DFT results

* LaP<sub>3</sub>O<sub>9</sub>·3H<sub>2</sub>O (space group #174): r²SCAN (remark: signs depend on the cell's orientation) piezoelectric strain coefficient (d11) -2.7 pC/N, piezoelectric strain coefficient (d22) 2.0 pC/N